When orthorhombic ferric antimonate (FeSbO₄) (space group Cmmm) is calculated with r2SCAN, the largest principal effective mass of holes is 9.833 m₀ and the vertical energy spacing from the valence band edge to the next band below is 0.96 eV.
When CdS (space group Pm-3n) is calculated with r2SCAN, the largest principal effective mass of holes is 0.78 m₀, the vertical energy spacing from the valence band edge to the next band below is 0.00 eV, the minimum direct CB1–CB2 splitting near the CBM is 1.93 eV and the smallest energy separation to the next band among states near the valence band maximum is 0.00 eV. In the lab, CdS (wurtzite, zincblende) shows a hole mass of 0.8 m_e (300 K).